Computed values

Task: estimate the r²SCAN+SOC result for MnTiF6·6H2O [No. 148].
Answer: spin contribution to the magnetization 0.22 T

Task: estimate the r²SCAN+SOC result for CrSrF6 [No. 148].
Answer: spin contribution to the magnetization 0.20 T

Task: estimate the r²SCAN+SOC result for Zn4PtNi15 [No. 123].
Answer: spin contribution to the magnetization 0.42 T

Q: What does r²SCAN+SOC give for Mn2CuSe2S2 [No. 216]?
A: The spin contribution to the magnetization is 0.62 T.

Q: What does r²SCAN+SOC give for NiMnV6 [No. 123]?
A: The spin contribution to the magnetization is 0.07 T.

Q: What does r²SCAN+SOC give for Pt2NiV [No. 123]?
A: The spin contribution to the magnetization is 0.25 T.

Task: estimate the r²SCAN+SOC result for VMgNaCl6 [No. 163].
Answer: spin contribution to the magnetization 0.11 T

Task: estimate the r²SCAN+SOC result for IrNi3Co2 [No. 65].
Answer: spin contribution to the magnetization 1.21 T

Q: What does r²SCAN+SOC give for V3SrCs2F12 [No. 12]?
A: The spin contribution to the magnetization is 0.27 T.

Q: What does r²SCAN+SOC give for Sc4Fe2In5 [P2/m]?
A: The spin contribution to the magnetization is 0.13 T.

Task: estimate the r²SCAN+SOC result for Ir3RuCo [No. 12].
Answer: spin contribution to the magnetization 0.41 T

Task: estimate the r²SCAN+SOC result for Co6GeSi [No. 123].
Answer: spin contribution to the magnetization 1.29 T

Q: What does r²SCAN+SOC give for CuPt2Rh [No. 166]?
A: The spin contribution to the magnetization is 0.15 T.

Q: What does r²SCAN+SOC give for Ni5Ir2Ga [Fmmm]?
A: The spin contribution to the magnetization is 0.52 T.

Task: estimate the r²SCAN+SOC result for LaNi4Cu [Cmmm].
Answer: spin contribution to the magnetization 0.08 T

Task: estimate the r²SCAN+SOC result for FeZn8 [Immm].
Answer: spin contribution to the magnetization 0.23 T

Q: What does r²SCAN+SOC give for ScTaFe4 [F-43m]?
A: The spin contribution to the magnetization is 1.01 T.

Q: What does r²SCAN+SOC give for PtPd12Fe3 [No. 123]?
A: The spin contribution to the magnetization is 0.73 T.

Q: What does r²SCAN+SOC give for Rh2FeW [No. 139]?
A: The spin contribution to the magnetization is 0.59 T.

Q: What does r²SCAN+SOC give for Pt6VZr [No. 123]?
A: The spin contribution to the magnetization is 0.15 T.

Task: estimate the r²SCAN+SOC result for Zn2Cr3N [No. 213].
Answer: spin contribution to the magnetization 0.48 T

Q: What does r²SCAN+SOC give for HfCo4Au [F-43m]?
A: The spin contribution to the magnetization is 0.90 T.

Q: What does r²SCAN+SOC give for AlIrNiTa [No. 119]?
A: The spin contribution to the magnetization is 0.21 T.

Task: estimate the r²SCAN+SOC result for In2Pt9Rh [No. 123].
Answer: spin contribution to the magnetization 0.16 T